Calculated properties

[r2SCAN+U] rhombohedral WKCs2F6 in R-3m: energy above hull = 22 meV/atom, density = 4.82 g/cm³
[r2SCAN+U+rVV10] orthorhombic FeTlO2Br2 in Pmm2: energy above hull = 156 meV/atom, density = 6.20 g/cm³, formation energy with spin-orbit coupling = -0.925 eV/atom
[r2SCAN+U] triclinic MnNa6F12 in P-1: energy above hull = 26 meV/atom, density = 2.81 g/cm³
[r2SCAN+rVV10] monoclinic C2H2N6 in P21/c: energy above hull = 412 meV/atom, cohesive energy = 4.61 eV/atom, density = 1.95 g/cm³
[r2SCAN+rVV10] orthorhombic HgPrRbSe3 in Cmcm (remark: 4f levels left out): energy above hull = 1 meV/atom, density = 5.97 g/cm³, formation energy with spin-orbit coupling = -1.427 eV/atom
[r2SCAN+rVV10] monoclinic C14H8N2O4 in Pc: energy above hull = 229 meV/atom, cohesive energy = 5.53 eV/atom, density = 1.60 g/cm³
[r2SCAN+rVV10] K2TlRhCl8 in P2/m: energy above hull = 84 meV/atom, cohesive energy = 3.05 eV/atom, density = 3.39 g/cm³, formation energy with spin-orbit coupling = -1.333 eV/atom
[r2SCAN+rVV10] monoclinic In2K3I5 in C2/m: energy above hull = 31 meV/atom, cohesive energy = 2.73 eV/atom, density = 3.85 g/cm³, formation energy with spin-orbit coupling = -1.178 eV/atom
[r2SCAN+rVV10] NaAgMgBr4 in Imma: energy above hull = 43 meV/atom, cohesive energy = 3.05 eV/atom, density = 4.11 g/cm³
[DFT-r2SCAN] orthorhombic Na2Pb2C3O9 in Amm2: energy above hull = 1 meV/atom, cohesive energy = 5.15 eV/atom, density = 4.72 g/cm³, formation energy with spin-orbit coupling = -1.592 eV/atom
[DFT-r2SCAN] monoclinic Ba3B6O11F2 in P21: energy above hull = 0.0 meV/atom, cohesive energy = 6.51 eV/atom, density = 4.31 g/cm³
[r2SCAN+rVV10] C12H8N4O14Pr2 in C2/c (remark: 4f levels left out): energy above hull = 118 meV/atom, density = 2.54 g/cm³
[r2SCAN+rVV10] triclinic C20H15BrN2OS in P-1: energy above hull = 240 meV/atom, cohesive energy = 5.18 eV/atom, density = 1.61 g/cm³
[r2SCAN+rVV10] orthorhombic BiTlMg in Pnma: energy above hull = 0.0 meV/atom, cohesive energy = 2.44 eV/atom, density = 8.19 g/cm³, formation energy with spin-orbit coupling = -0.160 eV/atom
[r2SCAN+U] trigonal Ru2CoBa3O9 in P-3m1: energy above hull = 10 meV/atom, density = 6.93 g/cm³
[r2SCAN+rVV10] monoclinic C8H5ClO3 in P21/c: energy above hull = 283 meV/atom, cohesive energy = 5.21 eV/atom, density = 1.77 g/cm³